First-principles data

PET-OMat-S (machine-learned potential) gives Hf<sub>3</sub>TiRh<sub>4</sub>Ge<sub>4</sub> (space group Pm) a cell volume V of 196.1 Å³ and a number of atoms in the cell of 12.
PBEsol predicts that Al3Au (space group Pm-3m) has a volume of the conventional unit cell of 64.64 Å³, a number of atoms in the cell of 4 and a volume per atom of 16.16 Å³.
PBEsol gives Ta<sub>2</sub>F (space group C2/m) (remark: doubtful: it relaxed to a cell whose proportions differ from the given one's by over 8%) a unit-cell volume of 94.07 Å³ and a number of formula units Z of 2.
HSE06 predicts that TiIrNi<sub>2</sub>Ge<sub>2</sub> (space group P4mm) has a volume of the unit cell of 80.46 Å³ and a number of atoms in the cell of 6.
PBEsol predicts that MgCd<sub>3</sub>S<sub>2</sub>Se<sub>2</sub> (space group R3m) has a volume of the conventional unit cell (hexagonal axes) of 620.5 Å³ and a number of atoms in the cell of 24.
SevenNet-l3i5 (machine-learned potential) gives ScTi<sub>2</sub>Fe<sub>3</sub> (space group P4/mmm) a cell volume of 81.87 Å³ and a number of atoms in the cell of 6.
SevenNet-0 (machine-learned potential) predicts that TaNbV2Al2 (space group Imm2) (remark: doubtful: it relaxed to a cell whose proportions differ from the given one's by over 8%) has a volume of the unit cell of 188.9 Å³, a number of formula units Z of 2 and a volume per atom of 15.74 Å³.
WC gives zincblende boron phosphide a volume of the unit cell (8 atoms) of 92.57 Å³.
B3LYP gives HfPtSn (space group F-43m) a volume of the unit cell (Z = 4) of 263.9 Å³.
r2SCAN predicts that ScAg2Ga (space group Fm-3m) has a unit cell volume (16 atoms) of 280.8 Å³.
PBEsol gives CoCuTe4 (space group P21/c) a unit-cell volume (12 atoms) of 256.0 Å³.
PBE predicts that CoVAsO<sub>6</sub> (space group P4<sub>2</sub>nm) has a unit-cell volume of 171.4 Å³ and a number of atoms in the cell of 18.